{"compound": "CuBiOSe", "space_group": "P4/nmm, #129", "system": "V_Cu", "method": "r2SCAN with HSE06 band edges", "(0/-) charge transition level above the VBM [eV]": 0.00, "(0/-) charge transition level below the CBM [eV]": 1.13}
{"compound": "Si-I", "system": "C_Si-Cu_i", "method": "DFT-HSE06", "remark": "the host may rearrange around C_Si–Cu_i(-1)", "(+/-) charge transition level above the VBM [eV]": 0.94, "(+/-) charge transition level below the CBM [eV]": 0.21}
{"compound": "RbSbS2", "space_group": "P-1, #2", "system": "Te_Sb, site 2i at 0.28 0.99 0.59", "method": "r2SCAN+rVV10 with HSE06 band edges", "remark": "further charges may be stable", "(+/-) charge transition level above the VBM [eV]": 1.36, "(+/-) charge transition level below the CBM [eV]": 1.33}
{"compound": "Ag4CdSi2S7", "space_group": "Cc", "system": "Cd on Ag's site, site 4a at 0.07 0.29 0.36", "method": "r2SCAN with HSE06 band edges", "(+/0) charge transition level above the VBM [eV]": 2.34, "(+/0) charge transition level below the CBM [eV]": 0.04}
{"compound": "tetragonal YOF", "space_group": "P4/nmm, #129", "system": "Y_i", "method": "r2SCAN with HSE06 band edges", "(0/-) charge transition level above the VBM [eV]": 5.68, "(0/-) charge transition level below the CBM [eV]": 0.96}
{"compound": "CsNO2", "space_group": "P3_121, #152", "system": "Li_i", "method": "r2SCAN with HSE06 band edges", "(+/0) charge transition level above the VBM [eV]": 2.85, "(+/0) charge transition level below the CBM [eV]": 1.44}
{"compound": "K2Na4Be2O5", "space_group": "P42/mnm", "system": "N on O's site, site 8j at 0.23 0.23 0.36", "method": "r2SCAN with HSE06 band edges", "(+/0) charge transition level above the VBM [eV]": 0.23, "(+/0) charge transition level below the CBM [eV]": 3.91, "(0/-) charge transition level above the VBM [eV]": 3.18, "(0/-) charge transition level below the CBM [eV]": 0.96}
{"compound": "monoclinic ZrO2", "system": "Ge_Zr-V_Zr", "method": "DFT-HSE06", "remark": "the host may rearrange around Ge_Zr–v_Zr(0); the host may rearrange around Ge_Zr–v_Zr(-2)", "(0/2-) charge transition level above the VBM [eV]": 1.90, "(0/2-) charge transition level below the CBM [eV]": 3.31}
{"compound": "Al5C3N", "space_group": "P6_3/mmc, #194", "system": "N_Al, site 4f at 1/3 2/3 0.05", "method": "DFT-HSE06", "remark": "further charges may be stable", "(0/4-) charge transition level above the VBM [eV]": 1.58, "(0/4-) charge transition level below the CBM [eV]": 0.73}
{"compound": "a-Al25O62.5Si12.5", "system": "V_O, mean over sites", "method": "DFT-HSE06", "remark": "this method failed its lab check; a learned potential made the glass; HSE06 spreads holes too much in silica", "(2+/+) charge transition level above the VBM [eV]": 4.18, "(2+/+) charge transition level below the CBM [eV]": 1.56, "(+/0) charge transition level above the VBM [eV]": 2.63, "(+/0) charge transition level below the CBM [eV]": 3.11, "(0/-) charge transition level above the VBM [eV]": 5.43, "(0/-) charge transition level below the CBM [eV]": 0.31}
{"compound": "CuSrSbOSe2", "space_group": "P2_1/m, #11", "system": "V_Se, site 2e at 0.12 0.25 0.86", "method": "DFT-HSE06", "remark": "further charges may be stable", "(2+/0) charge transition level above the VBM [eV]": 0.91, "(2+/0) charge transition level below the CBM [eV]": 0.95}
{"compound": "pyrite-type SnO2", "space_group": "Pa-3, #205", "system": "Li_i", "method": "DFT-HSE06", "(+/0) charge transition level above the VBM [eV]": 2.57, "(+/0) charge transition level below the CBM [eV]": 0.00}
{"compound": "CuAgS", "space_group": "Pnma, #62", "system": "Mg_Cu", "method": "r2SCAN with HSE06 band edges", "remark": "further charges may be stable", "(+/-) charge transition level above the VBM [eV]": 1.08, "(+/-) charge transition level below the CBM [eV]": 0.14}
{"compound": "BaCl2·H2O", "space_group": "Pnma", "system": "O vacancy", "method": "DFT-HSE06", "remark": "further charges may be stable", "(2+/0) charge transition level above the VBM [eV]": 1.96, "(2+/0) charge transition level below the CBM [eV]": 4.65}
{"compound": "ZnSiSb2", "space_group": "I-42d, #122", "system": "Sb_Si", "method": "DFT-HSE06", "(+/0) charge transition level above the VBM [eV]": 0.92, "(+/0) charge transition level below the CBM [eV]": 0.26, "(0/-) charge transition level above the VBM [eV]": 1.14, "(0/-) charge transition level below the CBM [eV]": 0.03}
{"compound": "Ga3Sr3SbSi2O14", "space_group": "P321, #150", "system": "N_O, site 6g at 0.09 0.22 0.77", "method": "r2SCAN with HSE06 band edges", "(0/-) charge transition level above the VBM [eV]": 2.71, "(0/-) charge transition level below the CBM [eV]": 2.81}
{"compound": "Mg4ZnO5", "space_group": "C2/m", "system": "Li on Zn's site", "method": "r2SCAN with HSE06 band edges", "remark": "further charges may be stable", "(0/-) charge transition level above the VBM [eV]": 0.78, "(0/-) charge transition level below the CBM [eV]": 4.62}
{"compound": "KAg5S3", "space_group": "P-62c", "system": "Cd on Ag's site, site 6h at 0.36 0.36 0.25", "method": "r2SCAN with HSE06 band edges", "(+/0) charge transition level above the VBM [eV]": 1.18, "(+/0) charge transition level below the CBM [eV]": 0.03}
{"compound": "a-O66.67Te33.33", "system": "Sr_Te, mean over sites", "method": "DFT-r2SCAN", "remark": "the same calculation in HSE06 failed its lab check; a learned potential made the glass", "(0/-) charge transition level above the VBM [eV]": 1.59, "(-/2-) charge transition level above the VBM [eV]": 0.61, "(0/2-) charge transition level above the VBM [eV]": 1.10}
{"compound": "zinc-blende MgSe", "space_group": "F-43m", "system": "Mg vacancy", "method": "DFT-HSE06", "(0/-) charge transition level above the VBM [eV]": 1.36, "(0/-) charge transition level below the CBM [eV]": 2.30, "(-/2-) charge transition level above the VBM [eV]": 1.72, "(-/2-) charge transition level below the CBM [eV]": 1.95}
{"compound": "Al2TeSe2", "space_group": "I4_1md, #109", "system": "V_Al", "method": "r2SCAN+rVV10 with HSE06 band edges", "(+/0) charge transition level above the VBM [eV]": 0.60, "(+/0) charge transition level below the CBM [eV]": 2.68, "(0/-) charge transition level above the VBM [eV]": 0.88, "(0/-) charge transition level below the CBM [eV]": 2.41, "(-/3-) charge transition level above the VBM [eV]": 1.76, "(-/3-) charge transition level below the CBM [eV]": 1.52}
{"compound": "ordered In0.25Al0.75P", "space_group": "P-43m, #215", "system": "P_i", "method": "r2SCAN with HSE06 band edges", "remark": "further charges may be stable", "(3+/+) charge transition level above the VBM [eV]": 0.02, "(3+/+) charge transition level below the CBM [eV]": 2.39, "(+/-) charge transition level above the VBM [eV]": 1.57, "(+/-) charge transition level below the CBM [eV]": 0.84}
{"compound": "Pd2La2O5", "space_group": "P4_2/m, #84", "system": "Zr_La", "method": "DFT-HSE06", "remark": "further charges may be stable", "(+/0) charge transition level above the VBM [eV]": 2.32, "(+/0) charge transition level below the CBM [eV]": 0.55}
{"compound": "CaBiO4CF", "space_group": "Pcca, #54", "system": "V_F", "method": "DD-RSH-CAM", "remark": "The perfect crystal gains by a distortion that a defect or a carrier set off in another calculation, so it is probably unstable at 0 K, and these numbers are for the undistorted form", "(+/0) charge transition level above the VBM [eV]": 5.59, "(+/0) charge transition level below the CBM [eV]": 0.00}
{"compound": "Cd4Te2SeS", "space_group": "I-42m", "system": "Te vacancy", "method": "DD-RSH-CAM", "remark": "further charges may be stable", "(2+/0) charge transition level above the VBM [eV]": 1.12, "(2+/0) charge transition level below the CBM [eV]": 0.65}
{"compound": "CaGa2Se4", "space_group": "I422", "system": "Se vacancy", "method": "DD-RSH-CAM", "remark": "further charges may be stable", "(2+/0) charge transition level above the VBM [eV]": 1.31, "(2+/0) charge transition level below the CBM [eV]": 1.81, "(0/2-) charge transition level above the VBM [eV]": 2.54, "(0/2-) charge transition level below the CBM [eV]": 0.58}
{"compound": "inverse spinel Ga2MgO4", "space_group": "Imma, #74", "system": "Si_Ga, site 4e at 0 0.25 0.63", "method": "DD-RSH-CAM", "(+/0) charge transition level above the VBM [eV]": 6.09, "(+/0) charge transition level below the CBM [eV]": 0.04}
{"compound": "double perovskite TaYSr2O6", "system": "Ta_Y", "method": "DFT-HSE06", "(2+/+) charge transition level above the VBM [eV]": 4.79, "(2+/+) charge transition level below the CBM [eV]": 0.68, "(+/0) charge transition level above the VBM [eV]": 5.06, "(+/0) charge transition level below the CBM [eV]": 0.41}
{"compound": "InGeSe", "space_group": "R-3m, #166", "system": "I_Se", "method": "DD-RSH-CAM", "(+/0) charge transition level above the VBM [eV]": 0.93, "(+/0) charge transition level below the CBM [eV]": 0.01}
{"compound": "ordered CdSe0.2S0.8", "space_group": "R3m, #160", "system": "V_S, site 3a at 0 0 0.25", "method": "DFT-HSE06", "remark": "further charges may be stable", "(2+/0) charge transition level above the VBM [eV]": 1.05, "(2+/0) charge transition level below the CBM [eV]": 0.66}
{"compound": "Hf2ON2", "space_group": "I4/mmm, #139", "system": "V_O", "method": "DD-RSH-CAM", "remark": "further charges may be stable", "(2+/+) charge transition level above the VBM [eV]": 0.13, "(2+/+) charge transition level below the CBM [eV]": 3.73, "(+/0) charge transition level above the VBM [eV]": 2.18, "(+/0) charge transition level below the CBM [eV]": 1.67}
{"compound": "triclinic Mg2B2O5", "system": "F_O, site 2i at 0.27 0.72 0.51", "method": "r2SCAN with HSE06 band edges", "(+/-) charge transition level above the VBM [eV]": 4.83, "(+/-) charge transition level below the CBM [eV]": 2.35}